Simulation summary

formula & space group & system & method & surface ionisation potential at the HSE06 level [eV] & electron affinity χ of the lowest-energy surface calculated with HSE06 [eV] \\
\hline
Cu2HgSiTe2S2 & C2 & (100) surface & HSE06, as a correction to r2SCAN+rVV10 & 4.94 & 3.89 \\